DFT results

crystal & symmetry & functional & conventional cell volume [Å³] & number of formula units Z \\
\hline
hexagonal Rh3MnB2C2 & #187 & MS2 & 76.97 & 1 \\